We ran MACE-MPA-0+D3(BJ) (machine-learned potential) on SnZrSr₂O₆ (Fm3̄m) and found that its unit cell volume (Z = 4) is 560.3 Å³. We ran DFT-r2SCAN on ScTa2O6 (P321) and found that its unit cell volume (27 atoms) is 311.3 Å³. We ran DFT (LDA) on wurtzite CdTe (P6₃mc) and found that its unit cell volume is 132.6 Å³ and its number of atoms in the cell is 4. We ran r2SCAN+rVV10 on BaZn4S5 (P213) and found that its unit cell volume (40 atoms) is 872.8 Å³. When TbNdCs₂Te₄ (P2/m) is calculated with DFT-r2SCAN, the unit cell volume is 328.3 Å³ and the number of atoms in the cell is 8. When Ni₆Pd₄Co₃Fe (Pm) is calculated with EAM (force field), the unit cell volume is 172.8 Å³ and the number of formula units Z is 1. We ran r2SCAN+rVV10 on Al₄Ge₃Sb₄SiO₂₄ (Cmm2) and found that its unit cell volume (72 atoms) is 697.0 Å³ and its volume per atom is 9.680 Å³. We ran PBE+D3(BJ) on BaS2 (I4/mmm) and found that its unit cell volume (Z = 2) is 165.5 Å³. We ran DFT-r2SCAN on InB₄Sb₅ (Imm2) and found that its unit cell volume (Z = 2) is 415.9 Å³. We ran DFT-r2SCAN on NiAs-type MgSe (P6₃/mmc) and found that its unit cell volume (4 atoms) is 82.19 Å³. We ran DFT-r2SCAN on Mn₂SmGe₂ (P2₁/m) and found that its unit cell volume is 190.3 Å³, its number of formula units Z is 2 and its volume per atom is 19.03 Å³. When SnAl₂SrO₆ (P3̄m1) is calculated with r2SCAN+D3(BJ), the unit cell volume is 119.1 Å³ and the number of atoms in the cell is 10. We ran DFT-PBE on Laves phase Bi₂Rb and found that its unit cell volume (24 atoms) is 914.2 Å³. When GdFe2Si2 (I4/mmm) is calculated with DFT-PBEsol, the unit cell volume is 146.5 Å³, the number of formula units Z is 2 and the volume per atom is 14.65 Å³. We ran r2SCAN-L on OsGe2 (C2/m) and found that its unit cell volume is 191.4 Å³, its number of atoms in the cell is 12 and its volume per atom is 15.95 Å³. We ran DFT-r2SCAN on GeS (P6₃mc) and found that its unit cell volume (4 atoms) is 101.1 Å³. When Ni₃Co₃Fe₂ (P1̄) is calculated with DFT-r2SCAN, the unit cell volume is 87.62 Å³ and the number of formula units Z is 1. We ran PBE+U on Mn₂Ag₇KO₆ (C2/m) and found that its unit cell volume (Z = 2) is 502.4 Å³. When LiNbO3-type ZnGeO₃ (R3c) is calculated with WC, the unit cell volume (hexagonal axes) is 292.3 Å³ and the number of formula units Z is 6. We ran r2SCAN+rVV10 on Si₇C (I4̄2m) and found that its unit cell volume is 273.5 Å³ and its number of formula units Z is 2. We ran DFT-PBEsol on Co2Ni2GeSi3 (Pm) and found that its unit cell volume (8 atoms) is 95.33 Å³ and its volume per atom is 11.92 Å³. When SnGe₄Si (P3m1) is calculated with DFT-r2SCAN, the unit cell volume (Z = 1) is 145.4 Å³ and the volume per atom is 24.23 Å³. When Ni₂LaAsN (Cmcm) is calculated with SOGGA11 (remark: doubtful: the cell isn't fully relaxed), the unit cell volume is 299.4 Å³ and the number of formula units Z is 4. When Al₄O₃ (P2₁/m) is calculated with PBE+D3(BJ), the unit cell volume (14 atoms) is 170.3 Å³.